Q: What does r2SCAN+rVV10 give for NaUO2(BO3) (space group Cm)?
A: The total spin moment per formula unit is 0.00 μB.

Task: estimate the r²SCAN result for ZrSi (space group Fm-3m).
Answer: total magnetic moment per formula unit 0.00 μ_B

Task: estimate the r²SCAN result for ScGa5As (space group P4/nmm).
Answer: total magnetic moment 0.00 μB per formula unit

Task: estimate the r2SCAN+rVV10 result for Mg4SbBr5 (space group C2/m).
Answer: total magnetic moment 0.00 μB/formula unit